With r²SCAN+rVV10, we obtain for NaBiSe2 [R-3m] a volume of the unit cell (hexagonal axes, Z = 3) of 316.6 Å³.

With r2SCAN meta-GGA, we obtain for LiSr2AlO4 [Cmc21] a volume of the unit cell (Z = 4) of 432.0 Å³.

Calculations on MoReS4 [P-6m2] with rev-vdW-DF2 yield a volume of the unit cell (Z = 1) of 106.1 Å³.

With MACE-MPA-0+D3(BJ) (machine-learned potential), we obtain for 3R-WS2 [R3m] a volume of the unit cell (hexagonal axes) of 159.1 Å³ and a number of formula units Z of 3.